Cu₂AgSbTe₄ [I4̄2m, tetragonal], C interstitial by r2SCAN+rVV10 (remark: with the framework broken) -> binding energy of one added C atom -3.63 eV